cubic Y6Al2O [Fm-3m]; GGA-PBEsol; unit cell volume (36 atoms) 844.8 Å³; volume per atom 23.47 Å³
trigonal GaAlBSb3 [P3m1]; GGA-PBE; unit cell volume (12 atoms) 313.0 Å³
cubic Zr3Cu [Pm-3m]; EAM (force field); unit cell volume 80.11 Å³; number of atoms in the cell 4
orthorhombic Zr3CN2 [Immm]; GGA-PBEsol; unit cell volume 145.3 Å³; number of formula units Z 2; volume per atom 12.11 Å³
I-Cu2WS4; r²SCAN; unit cell volume 311.6 Å³; number of formula units Z 2
monoclinic CuLaO2 [C2/m]; GGA-PBEsol; unit cell volume (8 atoms) 141.5 Å³
trigonal Y2Se3 [P-3m1]; GGA-PBEsol; unit cell volume (Z = 1) 128.6 Å³
tetragonal CsTi2OTe2 [P4/mmm]; r²SCAN+rVV10; unit cell volume (6 atoms) 150.9 Å³